Simulation summary

| compound | symmetry | case | theory | remark | surface energy [J/m²] |
|---|---|---|---|---|---|
| V4Co5Sb5(120) | I-4 | top layer V4Co5Sb5, then V4Co5Sb5 | r²SCAN | - | 1.82 |
| SrFe2OS2(021) | Pmmn | top layer S, then FeO, S and Fe | r²SCAN | - | 0.63 |
| Hf3OsCu2(10-10) | P-3m1 | - | r²SCAN | - | 1.97 |
| α-Na3AlH6(10-1) | - | top layer H, then H | r²SCAN | - | 0.52 |
| Ti2V4O9(01-12) | P-3c1 | - | r2SCAN+U+rVV10 | - | 1.69 |
| C5H8O5Zn(100) | P2_1/c | top layer H, then H | r2SCAN+rVV10 | - | 0.11 |
| Mn2Fe2Co | Fmmm | (010) surface, 3.9 Å film | SOGGA | doubtful: it includes the strain energy of another functional's geometry | 2.94 |
| K2HgCdSb2(0001) | P-6m2 | - | r2SCAN+rVV10 | - | 0.41 |
| Cu2Se3 | Fdd2 | (111) surface | r²SCAN | - | 0.09 |
| SrCaAuAg(110) | F-43m | 7.9 Å slab | HISS | doubtful: it includes the strain energy of another functional's geometry | 0.52 |
| La5Cr5O14 | C2/c | (001) surface | r2SCAN+U | - | 1.42 |
| ZrSi(010) | Cmcm | - | r²SCAN | - | 0.99 |